Formula  Symmetry  Case  Method  Remark  Result
cubic PtSbP  P213, #198  -  r²SCAN  -  Pugh's ductility index (B/G) 1.56; P-wave velocity VP 5.20 km/s; shear wave velocity 3.06 km/s; average sound velocity 3.39 km/s; Debye temperature 377 K; lower limit of lattice thermal conductivity 0.88 W/(m K)
tetragonal AlGa4Ag3La2  P-4m2, #115  -  r²SCAN  -  Al quadrupolar coupling constant CQ (absolute value) 5.23 MHz; highest zero-field quadrupole resonance frequency of the Al nuclei 1.57 MHz
Ta24Ti5.3O70.7 glass  -  -  r2SCAN+rVV10  a learned potential made the glass; this method failed its lab check; its conductivities tend to be low  Allen-Feldman thermal conductivity at room temperature 0.694 W/(m K); coefficient of thermal diffusivity at room temperature 0.313 mm²/s
YMgInS4  Imma  Sn on In's site  r2SCAN with HSE06 band edges  -  (+/0) donor level above the valence band 1.70 eV; donor ionization energy (+/0) 0.02 eV